Calculated properties

LDA gives Cr3Mn3Ir2 (space group P-6m2) a cell volume (Z = 1) of 91.14 Å³ and a volume per atom of 11.39 Å³.